With DFT-LDA, we obtain for TiAl3-type NbGa₃ a computed band gap of 0.0 eV.
With HSE06 hybrid DFT, we obtain for substitutional niobium on the tantalum site in a sheet of TaIrTe₄ (16.7% Nb doping) (remark: doubtful: the k-mesh, or the interpolation on it, may be too coarse) a computed energy gap between occupied and unoccupied states of 0.186 eV.
Calculations on TiNb₂Zn (space group P4₂/mmc, no. 131) with r2SCAN meta-GGA yield a net magnetization of 0.0 μB per atom.
With r2SCAN+rVV10, we obtain for CsY2AsS2 (space group P-3m1) a D_calc of 4.55 g/cm3, an energy relative to the most stable decomposition products of 8 meV atom⁻¹ and an atomisation energy per atom of 5.17 eV per atom.
Calculations on CuLaO₂ (space group C2/m, no. 12) with HSE06 hybrid DFT yield a computed band gap of 3.8 eV.
Calculations on KI (space group Fm3̄m, no. 225) with HSE06@PBE yield a computed band gap of 4.9 eV. As measured, it has a band gap of 6.3 eV (direct).
With PET-OMat-S (machine-learned potential), we obtain for GaAl₂P₂As (space group Cm, no. 8) a frequency of the lowest Γ-point optical mode (negative values denote imaginary frequencies) of 96.58 cm-1, a Tr(κ_L)/3 at 300 K of 31.16 W/(m K) and a Tr(κ_L)/3 at 300 K with zero isotopic mass variance of 31.65 W/(m K).
Calculations on CaCdSn (space group F4̄3m, no. 216) with r2SCAN meta-GGA yield a D_calc of 5.10 g/cm3 and an atomisation energy per atom of 2.64 eV per atom.